DFT results

Task: estimate the r2SCAN+U result for Na₂CuNiF₆ (#14).
Answer: spacing between the uppermost valence band and the next one of like spin 0.45 eV